First-principles data

Holes in antifluorite Mg2Sn was studied in r²SCAN + SOC (remark: The undoped crystal's own electrons and holes change the coefficient by 10 μV/K or more up to 10¹⁹ per cm³ at 300 K, up to 10²⁰ at 600 K and up to 10²⁰ at 900 K, and the second set's often at heavier doping and lower temperature too. Those values, of which some even have their sign reversed, hang on the gap, and on giving electrons and holes the same relaxation time. r2SCAN usually makes a gap too narrow. HSE06 gives these bands a gap of 0.03 eV), where its highest power factor over relaxation time (with a coefficient of at least 100 microvolt per K, 300 K) equals 6.1 ×10¹⁰ W/(m K² s), its highest power factor over relaxation time (with a coefficient of at least 100 microvolt per K, 600 K) equals 24 ×10¹⁰ W/(m K² s) and its highest power factor over relaxation time (with a coefficient of at least 100 microvolt per K, 900 K) equals 51 ×10¹⁰ W/(m K² s).
Holes in Ag2Cu2TiS4 [I-42m] was studied in r²SCAN + SOC, where its highest power factor over relaxation time (300 K) equals 10 ×10¹⁰ W/(m K² s), its highest power factor over relaxation time (600 K) equals 23 ×10¹⁰ W/(m K² s) and its highest power factor over relaxation time (900 K) equals 31 ×10¹⁰ W/(m K² s).